DFT results

tetragonal BaPd2InSn (P4/nmm) / DFT-r2SCAN / 5p orbital population per Ba atom (occupied states): 6.0 / barium 5p band centre (filled states only, Fermi level at zero): -13.54 eV / 4d orbital population per Pd atom (occupied states): 9.4 / palladium 4d band centre (filled states only, Fermi level at zero): -2.96 eV / 5s orbital population per In atom (occupied states): 1.4 / indium 5s band centre (filled states only, Fermi level at zero): -5.51 eV
cristobalite-like BPO4, neutral P vacancy, P-rich conditions / DFT-r2SCAN / defect formation enthalpy ΔHf: 13.52 eV
monoclinic CsRb2NpF6 (C2/m) / r²SCAN+U / atomic volume: 24.1 A^3/atom
La4Zn3Ga (R-3m) / DFT (LDA) (remark: doubtful: it includes the strain energy of another functional's geometry) / ΔHf: -0.33 eV/atom
La2GdAuO6 (P-1) / DFT-r2SCAN / abs(CQ) for Gd: 874 MHz / frequency of the uppermost Gd NQR line: 440 MHz
BaZnO2 (R-3m), at 2 GPa / DFT-PBEsol / volume change: -3.578 %
Ba5Bi2OSe (P4/mmm), electrons / HSE06+SOC / maximum S²σ/τ at room temperature for abs(S) ≥ 100 μV/K: 2.3 ×10¹⁰ W/(m K² s)
rhombohedral Li3Ir2Ga3 (R3m) / DFT-r2SCAN / plasma frequency ωp: 5.48 eV / Fermi velocity vF (rms): 6.94 ×10⁵ m/s / ρ0 × λ: 12.8 ×10⁻¹⁶ Ω m² / lowest free-carrier plasma energy: 3.74 eV / highest plasma frequency ωp in any direction: 6.17 eV / resistivity–mean free path product along the best axis: 10.4 ×10⁻¹⁶ Ω m²
wurtzite GaN (P63mc), In on Ga's site next to In on Ga's site / DFT-r2SCAN / minimum energy found with respect to the nearest pair for charge 0 and defect–defect distance 4.5 Å: -0.07 eV
Sc2Fe2Ga2C (C2/m) / DFT-r2SCAN / B0: 109 GPa
tetragonal Cs2NiO2 (I4/mmm) / r²SCAN+U+rVV10 / rate of change of the band gap with pressure: -21.7 meV/GPa / calculated V(dE_g/dV): 0.62 eV / calculated volume deformation potential of the minimum direct band gap: 0.42 eV / logarithmic derivative of the magnetic moment with respect to volume: 0.08 / bulk modulus: 28.6 GPa
Sr4HfZr3O12 (P-1) / r²SCAN shifted to the HSE06 gap / refractive index n (λ → ∞): 1.98 / electronic dielectric constant: 3.90 / RI at 589 nm: 2.01 / double refraction at long wavelengths: 0.010 / birefringence value (Δn) at λ = 589 nm: 0.011 / V-number: 40
monoclinic SrAu2Sn2 (P2_1/m) / DFT-r2SCAN / absorptive part of the interband relative permittivity at 0.5 eV: 64 / absorptive part of the interband relative permittivity at 0.75 eV: 32 / absorptive part of the interband relative permittivity at 1 eV: 23 / absorptive part of the interband relative permittivity at 1.25 eV: 24 / absorptive part of the interband relative permittivity at 1.5 eV: 17 / absorptive part of the interband relative permittivity at 2 eV: 11
triclinic Ca4TiN4 (P-1) / DFT-HSE06 / electronic dielectric constant: 5.26 / real part of the refractive index: 2.29 / n_max − n_min: 0.066 / sub-bandgap reflectance: 0.154 / electronic dipole polarizability: 19.8 Å³ per formula unit
tetragonal Hf2NiPdCu2In2 (P-4m2) / DFT-r2SCAN / unscreened free-electron (Drude) plasma energy: 3.90 eV / smallest eigenvalue of the unscreened plasma frequency tensor: 3.77 eV / lowest plasmon frequency: 13.47 eV / plasmonic FOM (−Re ε/Im ε) at 633 nm: 0.12 / total solar absorptance of an opaque surface: 49 % / visible transmittance T_vis at a film thickness of 10 nm: 36 %
K2Y2ZrS6 (C2/m) / r²SCAN+rVV10 / atomic volume: 26.6 A^3/atom
orthorhombic ZrGe2(010) on a tetragonal AgYTe2(100) substrate / r²SCAN+rVV10 / shortest film–substrate distance: 2.58 Å / interface dipole barrier: -1.60 eV
monoclinic Nb2TaSiGe5 (C2) / DFT (LDA) (remark: doubtful: it includes the strain energy of another functional's geometry) / ΔHf: -0.42 eV/atom
tetragonal ZnInGaSe4 (I-4), at a temperature of 300 K / r²SCAN+rVV10 / phonon frequency below which 50% of the heat is carried for a grain size of 100 nm: 46 cm⁻¹ / phonon frequency below which 90% of the heat is carried for a grain size of 100 nm: 86 cm⁻¹
orthorhombic BiCuSF2 (Cmcm) / DFT-r2SCAN / mean polar LO phonon energy: 28 meV
D023 HfAl3 (I4/mmm) / rVV10 / cell length a: 4.001 Å / c: 17.195 Å [experimental value: a = 3.98 Å (ZrAl3 type (DO23), slightly Al-rich)]
orthorhombic NbAuLi (Cmme) / DFT-HSE06 / calculated Eg: 0.00 eV
KC3O4N3 (C2/m), electrons / HSE06+SOC / 900 K Seebeck coefficient when doped to 1e+18 carriers per cubic centimeter: -704 μV/K / 900 K Seebeck coefficient when doped to 1e+19 carriers per cubic centimeter: -506 μV/K / 900 K Seebeck coefficient when doped to 1e+20 carriers per cubic centimeter: -309 μV/K / 900 K Seebeck coefficient when doped to 1e+21 carriers per cubic centimeter: -119 μV/K
cubic TlPN2 (Fd-3m) / PET-MAD-S 1.6 (machine-learned potential) / lowest q = 0 optical phonon frequency ν_opt (minus sign if imaginary): -199.6 cm⁻¹
RbBaBi (P63/mmc) / GAM (remark: doubtful: the k-points may have missed a band edge, or a crossing of bands) / calculated Eg: 0.41 eV
tetragonal ScAu4 (I4/m), uniaxially strained by +0.8% along [110] / DFT (LDA) / density of states N(E) averaged over approximately EF ± 0.2 eV: 0.287 states/eV per atom
monoclinic Ca2Sb2S5 (P2_1/c), Sb vacancy, atomic position 4e: 0.12, 0.74, 0.57 / r²SCAN+rVV10 with HSE06 band edges / ZPL position for electron capture by a center of charge +1: 1.25 eV / classical barrier for electron capture by multiphonon emission at a center of charge +1: 0.01 eV
monoclinic SrFe2O3(O2) (P2/c) / r²SCAN+U / atomic volume: 11.8 A^3/atom
hexagonal Ti2AlC(0001) on a tetragonal ZnSb2O6(101) substrate / r²SCAN+rVV10 (remark: this method failed a lab check: work of separation) / work of separation per unit area: 5.14 J/m^2
orthorhombic Zr2AlO5 (Cmcm) / MACE-MPA-0 (machine-learned potential) / atomic volume: 12.9 A^3/atom
In2AlAs3 (P3m1) / DFT-HSE06 (remark: doubtful: it includes the strain energy of another functional's geometry) / ΔHf: -0.44 eV/atom
LiSr2AuO4 (P4/mmm) / SevenNet-l3i5 (machine-learned potential) / B0: 78 GPa